DFT results

Q: What does r²SCAN give for La3MgPd8 (space group R3m)?
A: The La 5d PDOS at E_F (states/eV/La atom) is 0.46, the La 4f PDOS at E_F (states/eV/La atom) is 0.048 and the Pd 4d PDOS at E_F (states/eV/Pd atom) is 0.17.

Q: What does r²SCAN give for YRh4B4 (space group P42/n)?
A: The Y 4d PDOS at E_F (states/eV/Y atom) is 0.30, the Rh 4d PDOS at E_F (states/eV/Rh atom) is 0.31 and the B 2p PDOS at E_F (states/eV/B atom) is 0.12.

Task: estimate the r2SCAN+rVV10 result for SrCaPdAl (space group R3m).
Answer: Sr 4d PDOS at E_F (states/eV/Sr atom) 0.65, Ca 3d PDOS at E_F (states/eV/Ca atom) 0.46, Pd 4d PDOS at E_F (states/eV/Pd atom) 0.19 and Al 3p PDOS at E_F (states/eV/Al atom) 0.99

Task: estimate the r²SCAN result for Cu6FeGeS8 (space group F-43m).
Answer: Cu 3d PDOS at E_F (states/eV/Cu atom) 0.53, Fe 3d PDOS at E_F (states/eV/Fe atom) 0.25, Ge 4s PDOS at E_F (states/eV/Ge atom) 0.005, Ge 4p PDOS at E_F (states/eV/Ge atom) 0.023 and S 3p PDOS at E_F (states/eV/S atom) 0.49